Crystal; Symmetry; System; Theory; Remark; Result
TiRuRhAl; F-43m; electrons; r2SCAN + spin-orbit coupling; The undoped crystal's own electrons and holes change the coefficient by 10 μV/K or more up to 10¹⁹ per cm³ at 300 K, up to 10²⁰ at 600 K and up to 10²¹ at 900 K, and the second set's often at heavier doping and lower temperature too. Those values hang on the gap, and on giving electrons and holes the same relaxation time. HSE06 gives these bands a gap of 0.45 eV; "highest power factor over relaxation time (300 K) 44 ×10¹⁰ W/(m K² s); highest power factor over relaxation time (600 K) 72 ×10¹⁰ W/(m K² s); highest power factor over relaxation time (900 K) 92 ×10¹⁰ W/(m K² s)"
trigonal BaMgO2; P3121; CB electrons; r2SCAN + spin-orbit coupling; -; "highest power factor over relaxation time (300 K) 2.8 ×10¹⁰ W/(m K² s); highest power factor over relaxation time (600 K) 7.5 ×10¹⁰ W/(m K² s); highest power factor over relaxation time (900 K) 13 ×10¹⁰ W/(m K² s)"
tetragonal lutetium pyrosilicate (Lu2Si2O7); P43212; hole transport; r2SCAN + spin-orbit coupling; The holes are so heavy that they may hop rather than move in bands, which the calculation assumes; "highest power factor over relaxation time (300 K) 10 ×10¹⁰ W/(m K² s); highest power factor over relaxation time (600 K) 10 ×10¹⁰ W/(m K² s); highest power factor over relaxation time (900 K) 8.8 ×10¹⁰ W/(m K² s)"
orthorhombic Mg3TiO2(BO3)2; Pmc21; CB electrons; r2SCAN + spin-orbit coupling; The electrons are so heavy that they may hop rather than move in bands, which the calculation assumes; "highest power factor over relaxation time (300 K) 6.2 ×10¹⁰ W/(m K² s); highest power factor over relaxation time (600 K) 6.1 ×10¹⁰ W/(m K² s); highest power factor over relaxation time (900 K) 5.5 ×10¹⁰ W/(m K² s)"
monoclinic magnesium metaphosphate (MgP2O6); C2/c; hole transport; r2SCAN + spin-orbit coupling; -; "highest power factor over relaxation time (300 K) 10 ×10¹⁰ W/(m K² s); highest power factor over relaxation time (600 K) 11 ×10¹⁰ W/(m K² s); highest power factor over relaxation time (900 K) 9.8 ×10¹⁰ W/(m K² s)"
monoclinic Bi4Te5S; Cm; CB electrons; HSE06 + spin-orbit coupling; -; "highest power factor over relaxation time (300 K) 3.4 ×10¹⁰ W/(m K² s); highest power factor over relaxation time (600 K) 6.9 ×10¹⁰ W/(m K² s); highest power factor over relaxation time (900 K) 11 ×10¹⁰ W/(m K² s)"
orthorhombic Ca3Ti2O7; Cmc21; hole transport; HSE06 + spin-orbit coupling; The holes are so heavy that they may hop rather than move in bands, which the calculation assumes; "highest power factor over relaxation time (300 K) 14 ×10¹⁰ W/(m K² s); highest power factor over relaxation time (900 K) 18 ×10¹⁰ W/(m K² s)"
orthorhombic Mg5ZnN4; Pmmn; hole transport; HSE06 + spin-orbit coupling; -; "highest power factor over relaxation time (300 K) 26 ×10¹⁰ W/(m K² s); highest power factor over relaxation time (600 K) 46 ×10¹⁰ W/(m K² s); highest power factor over relaxation time (900 K) 58 ×10¹⁰ W/(m K² s)"
Bi2O2(SO4); C2/c; holes; HSE06 + spin-orbit coupling; -; "highest power factor over relaxation time (300 K) 9.2 ×10¹⁰ W/(m K² s); highest power factor over relaxation time (600 K) 18 ×10¹⁰ W/(m K² s); highest power factor over relaxation time (900 K) 24 ×10¹⁰ W/(m K² s)"
monoclinic SrZrSiO5; C2/c; CB electrons; r2SCAN + spin-orbit coupling; -; highest power factor over relaxation time (with a coefficient of at least 100 microvolt per K, 300 K) 5.4 ×10¹⁰ W/(m K² s)
tetragonal zinc germanium nitride (ZnGeN2); I-42d; hole transport; HSE06 + spin-orbit coupling; -; "highest power factor over relaxation time (300 K) 20 ×10¹⁰ W/(m K² s); highest power factor over relaxation time (600 K) 57 ×10¹⁰ W/(m K² s); highest power factor over relaxation time (900 K) 89 ×10¹⁰ W/(m K² s)"
trigonal CaPdTeO6; P-31c; CB electrons; r2SCAN + spin-orbit coupling; The electrons are so heavy that they may hop rather than move in bands, which the calculation assumes; "highest power factor over relaxation time (300 K) 20 ×10¹⁰ W/(m K² s); highest power factor over relaxation time (600 K) 24 ×10¹⁰ W/(m K² s); highest power factor over relaxation time (900 K) 24 ×10¹⁰ W/(m K² s)"
Bi2Hg3S2Cl8; C2/m; holes; HSE06 + spin-orbit coupling; -; "highest power factor over relaxation time (300 K) 12 ×10¹⁰ W/(m K² s); highest power factor over relaxation time (600 K) 15 ×10¹⁰ W/(m K² s); highest power factor over relaxation time (900 K) 16 ×10¹⁰ W/(m K² s)"
orthorhombic LaMg2TaN4; Pmn21; CB electrons; HSE06 + spin-orbit coupling; -; "highest power factor over relaxation time (300 K) 3.0 ×10¹⁰ W/(m K² s); highest power factor over relaxation time (600 K) 8.2 ×10¹⁰ W/(m K² s); highest power factor over relaxation time (900 K) 17 ×10¹⁰ W/(m K² s)"
BaAg2GeSe4; I222; holes; HSE06 + spin-orbit coupling; -; "highest power factor over relaxation time (300 K) 2.6 ×10¹⁰ W/(m K² s); highest power factor over relaxation time (600 K) 7.1 ×10¹⁰ W/(m K² s); highest power factor over relaxation time (900 K) 13 ×10¹⁰ W/(m K² s)"
In3GeO6; Cmc21; electrons; r2SCAN + spin-orbit coupling; The undoped crystal's own electrons and holes change the coefficient by 10 μV/K or more up to 10²¹ per cm³ at 300 K, up to 10²¹ at 600 K and up to 10²¹ at 900 K, and the second set's often at heavier doping and lower temperature too. Those values, of which some even have their sign reversed, hang on the overlap, and on giving electrons and holes the same relaxation time. r2SCAN can close a real gap. HSE06 gives these bands no gap; "highest power factor over relaxation time (300 K) 0.0031 ×10¹⁰ W/(m K² s); highest power factor over relaxation time (600 K) 0.034 ×10¹⁰ W/(m K² s); highest power factor over relaxation time (900 K) 0.082 ×10¹⁰ W/(m K² s)"